Computed values

formula, space group, functional, remark, total spin moment per formula unit [μB]
Lu5 Na2 O10 Rb3, No. 166, r2SCAN meta-GGA, -, 0.00
As16 Ba7 S32 Sn1, No. 1, HSEsol, -, 0.00
Au1 Br2 Cs1, No. 15, r2SCAN+rVV10, -, 0.00
Ac1 Cl1 O1, No. 129, r2SCAN meta-GGA, -, 0.00
Ag2 Ir1 Ti1, No. 123, r2SCAN+SOC, another spin order may be lower, 0.78
N16 V15, No. 187, r2SCAN meta-GGA, -, 0.00
N4 Ta2 Y1, No. 63, r2SCAN meta-GGA, -, 0.00
Pu2I3F, C2/m, r2SCAN+rVV10, -, 12.0
SrAg2Ge2, I4/mmm, DFT (PBE), -, 0.00
Al4 K1 Na3 Te6, No. 12, r2SCAN+rVV10, -, 0.00
Ba2 Cs1 O10 Ta3, No. 123, r2SCAN meta-GGA, -, 0.00
O7 Ru2 V1, No. 9, r2SCAN+rVV10, -, 0.00